Computed values

When Rb3InBr6 [P21/c] is calculated with r²SCAN+rVV10 shifted to the HSE06 gap, the static refractive index n(0) is 1.73, the ε_inf is 3.00, the n at 589 nm is 1.77, the optical birefringence (λ → ∞) is 0.005, the birefringence Δn at 589 nm is 0.005 and the Abbe number is 28. We ran r²SCAN+rVV10 shifted to the HSE06 gap on Pb2SnS4 [Cmmm] and found that its static refractive index n(0) is 2.91, its ε_inf is 8.49, its n at 589 nm is 3.32, its optical birefringence (λ → ∞) is 0.096, its birefringence Δn at 589 nm is 0.249 and its direct absorption onset at α = 1 μm⁻¹ is 1.73 eV. When molybdenum(VI) oxide [R3c] is calculated with r²SCAN shifted to the HSE06 gap, the static refractive index n(0) is 2.34, the ε_inf is 5.49, the n at 589 nm is 2.46, the optical birefringence (λ → ∞) is 0.310, the birefringence Δn at 589 nm is 0.356 and the Abbe number is 16. In experiments on MoO3 (Pnma), the refractive index is 2.3 and the electronic permittivity is 5.7. We ran r²SCAN+rVV10 shifted to the HSE06 gap on C18H38FeN14Ni [P-1] and found that its static refractive index n(0) is 1.66, its ε_inf is 2.77, its n at 589 nm is 1.68, its optical birefringence (λ → ∞) is 0.014, its birefringence Δn at 589 nm is 0.015 and its Abbe number is 54. When C18H14BrNO2 [P-1] is calculated with r²SCAN+rVV10 shifted to the HSE06 gap, the static refractive index n(0) is 1.93, the ε_inf is 3.74, the n at 589 nm is 2.08, the optical birefringence (λ → ∞) is 0.695, the birefringence Δn at 589 nm is 0.945 and the direct absorption onset at α = 1 μm⁻¹ is 3.04 eV. When ordered Ta0.5Nb0.5O2 [C2/m] is calculated with r²SCAN shifted to the HSE06 gap, the static refractive index n(0) is 2.87, the ε_inf is 8.24, the n at 589 nm is 2.62, the optical birefringence (λ → ∞) is 0.465, the birefringence Δn at 589 nm is 1.519 and the direct absorption onset at α = 1 μm⁻¹ is 1.15 eV. When Na2CdNiF6 [P21/c] is calculated with r²SCAN+U shifted to the HSE06 gap, the static refractive index n(0) is 1.48, the ε_inf is 2.18, the n at 589 nm is 1.49, the optical birefringence (λ → ∞) is 0.002, the birefringence Δn at 589 nm is 0.002 and the Abbe number is 68. We ran r²SCAN+rVV10 shifted to the HSE06 gap on Ba2PdUS6 [C2/m] and found that its static refractive index n(0) is 3.04, its ε_inf is 9.27, its n at 589 nm is 3.54, its optical birefringence (λ → ∞) is 0.210, its birefringence Δn at 589 nm is 0.814 and its direct absorption onset at α = 1 μm⁻¹ is 1.54 eV. When Li2PbGeSe2S2 [C2] is calculated with r²SCAN shifted to the HSE06 gap + spin-orbit coupling, the static refractive index n(0) is 2.70, the ε_inf is 7.29, the n at 589 nm is 3.20, the optical birefringence (λ → ∞) is 0.122, the birefringence Δn at 589 nm is 0.403 and the direct absorption onset at α = 1 μm⁻¹ is 2.09 eV. We ran r²SCAN shifted to the HSE06 gap on Ag2Te4O11 [P-1] and found that its static refractive index n(0) is 2.21, its ε_inf is 4.86, its n at 589 nm is 2.31, its optical birefringence (λ → ∞) is 0.099, its birefringence Δn at 589 nm is 0.119 and its Abbe number is 12. When CsTiVBr6 [C2] is calculated with r²SCAN+U+rVV10 shifted to the HSE06 gap, the static refractive index n(0) is 1.81, the ε_inf is 3.28, the n at 589 nm is 1.90, the optical birefringence (λ → ∞) is 0.039, the birefringence Δn at 589 nm is 0.109 and the direct absorption onset at α = 1 μm⁻¹ is 2.32 eV. When Rb2Cu2TiS4 [P42/mcm] is calculated with r²SCAN shifted to the HSE06 gap, the static refractive index n(0) is 2.26, the ε_inf is 5.12, the n at 589 nm is 2.42, the optical birefringence (λ → ∞) is 0.196, the birefringence Δn at 589 nm is 0.260 and the Abbe number is 9.4. When NaAg2SnF8 [P2/m] is calculated with r²SCAN+rVV10 shifted to the HSE06 gap, the static refractive index n(0) is 1.97, the ε_inf is 3.88, the n at 589 nm is 1.28, the optical birefringence (λ → ∞) is 1.065, the birefringence Δn at 589 nm is 1.091 and the direct absorption onset at α = 1 μm⁻¹ is 1.22 eV. When cadmium selenide [R3m] is calculated with r²SCAN+rVV10 shifted to the HSE06 gap, the static refractive index n(0) is 2.47, the ε_inf is 6.12, the n at 589 nm is 2.67, the optical birefringence (λ → ∞) is 0.006, the birefringence Δn at 589 nm is 0.020 and the direct absorption onset at α = 1 μm⁻¹ is 1.59 eV. Measurements on CdSe (P63mc) find a refractive index of 2.42 (beyond 8 um). Measurements on CdSe (wurtzite, P63mc) find an electronic permittivity of 5.98 (averaged) and a size of the birefringence of 0.019 (single crystal). We ran r²SCAN+rVV10 shifted to the HSE06 gap on KNpSnBr6 [P-31c] and found that its static refractive index n(0) is 1.84, its ε_inf is 3.37, its n at 589 nm is 1.88, its optical birefringence (λ → ∞) is 0.025, its birefringence Δn at 589 nm is 0.027 and its Abbe number is 28. When Cs2K3NiAs2 [P63/mmc] is calculated with r²SCAN+rVV10 shifted to the HSE06 gap, the static refractive index n(0) is 2.60, the ε_inf is 6.76, the n at 589 nm is 2.41, the optical birefringence (λ → ∞) is 0.559, the birefringence Δn at 589 nm is 0.452 and the direct absorption onset at α = 1 μm⁻¹ is 0.88 eV. When LiInGa2F8 [P-3] is calculated with r²SCAN shifted to the HSE06 gap, the static refractive index n(0) is 1.56, the ε_inf is 2.44, the n at 589 nm is 1.59, the optical birefringence (λ → ∞) is 0.008, the birefringence Δn at 589 nm is 0.009 and the Abbe number is 29. When neptunium trioxide [I4/mcm] is calculated with r²SCAN shifted to the HSE06 gap, the static refractive index n(0) is 2.07, the ε_inf is 4.27, the n at 589 nm is 2.14, the optical birefringence (λ → ∞) is 0.221, the birefringence Δn at 589 nm is 0.264 and the Abbe number is 20. We ran r²SCAN shifted to the HSE06 gap on Cu(AsF6)F [Imma] and found that its static refractive index n(0) is 1.41, its ε_inf is 1.98, its n at 589 nm is 1.41, its optical birefringence (λ → ∞) is 0.048, its birefringence Δn at 589 nm is 0.053 and its Abbe number is 74. We ran r²SCAN+rVV10 shifted to the HSE06 gap on Rb2TiAt6 [Fm-3m] and found that its static refractive index n(0) is 2.56, its ε_inf is 6.58, its n at 589 nm is 2.03, its direct absorption onset at α = 1 μm⁻¹ is 1.50 eV, its calculated absorption threshold measured from the band-gap energy is 0.10 eV and its direct absorption onset at α = 10 μm⁻¹ is 1.81 eV. When RbLu(NH2)4 [C2/c] is calculated with r²SCAN shifted to the HSE06 gap, the static refractive index n(0) is 1.65, the ε_inf is 2.74, the n at 589 nm is 1.68, the optical birefringence (λ → ∞) is 0.026, the birefringence Δn at 589 nm is 0.034 and the Abbe number is 33. We ran r²SCAN+rVV10 shifted to the HSE06 gap on TlAgICl [P3m1] and found that its static refractive index n(0) is 2.11, its ε_inf is 4.45, its n at 589 nm is 2.21, its optical birefringence (λ → ∞) is 0.095, its birefringence Δn at 589 nm is 0.123 and its Abbe number is 14. We ran r²SCAN+rVV10 shifted to the HSE06 gap on C10H9ClO3 [P-1] and found that its static refractive index n(0) is 1.87, its ε_inf is 3.49, its n at 589 nm is 1.99, its optical birefringence (λ → ∞) is 0.579, its birefringence Δn at 589 nm is 0.790 and its direct absorption onset at α = 1 μm⁻¹ is 3.06 eV. We ran r²SCAN shifted to the HSE06 gap on PbCu2F6 [C2/m] and found that its static refractive index n(0) is 1.60, its ε_inf is 2.54, its n at 589 nm is 1.61, its optical birefringence (λ → ∞) is 0.065, its birefringence Δn at 589 nm is 0.070 and its Abbe number is 45. When K2HoNpO6 [Fm-3m] is calculated with r²SCAN shifted to the HSE06 gap (remark: 4f levels left out), the static refractive index n(0) is 2.02, the ε_inf is 4.08, the n at 589 nm is 2.10, the Abbe number is 17, the direct absorption onset at α = 1 μm⁻¹ is 3.92 eV and the calculated absorption threshold measured from the band-gap energy is 0.84 eV. We ran r²SCAN+rVV10 shifted to the HSE06 gap on EuAl2Cl8 [P2/c] and found that its static refractive index n(0) is 1.64, its ε_inf is 2.69, its n at 589 nm is 1.66, its optical birefringence (λ → ∞) is 0.020, its birefringence Δn at 589 nm is 0.021 and its Abbe number is 50. We ran r²SCAN+U shifted to the HSE06 gap on CaCo2(PO4)2 [P-1] and found that its static refractive index n(0) is 1.66, its ε_inf is 2.76, its n at 589 nm is 1.68, its optical birefringence (λ → ∞) is 0.035, its birefringence Δn at 589 nm is 0.037 and its Abbe number is 56. We ran r²SCAN shifted to the HSE06 gap on Ac2ZnTiO6 [P4mm] and found that its static refractive index n(0) is 2.13, its ε_inf is 4.55, its n at 589 nm is 2.18, its optical birefringence (λ → ∞) is 0.064, its birefringence Δn at 589 nm is 0.070 and its Abbe number is 36. When Rb2Ag2NpSe4 [C2/m] is calculated with r²SCAN+rVV10 shifted to the HSE06 gap, the static refractive index n(0) is 2.48, the ε_inf is 6.14, the n at 589 nm is 2.81, the optical birefringence (λ → ∞) is 0.284, the birefringence Δn at 589 nm is 0.531 and the direct absorption onset at α = 1 μm⁻¹ is 1.70 eV. When CrMoF6 [R-3] is calculated with r²SCAN+U shifted to the HSE06 gap, the static refractive index n(0) is 1.64, the ε_inf is 2.70, the n at 589 nm is 1.67, the optical birefringence (λ → ∞) is 0.018, the birefringence Δn at 589 nm is 0.021 and the Abbe number is 34. We ran r²SCAN+U+rVV10 shifted to the HSE06 gap on CdMnIn2Cl6 [R-3] and found that its static refractive index n(0) is 2.03, its ε_inf is 4.14, its n at 589 nm is 2.11, its optical birefringence (λ → ∞) is 0.020, its birefringence Δn at 589 nm is 0.020 and its Abbe number is 20. When CsRb2Tl3Br6 [C2/m] is calculated with r²SCAN+rVV10 shifted to the HSE06 gap, the static refractive index n(0) is 1.86, the ε_inf is 3.47, the n at 589 nm is 1.92, the optical birefringence (λ → ∞) is 0.015, the birefringence Δn at 589 nm is 0.017 and the Abbe number is 22.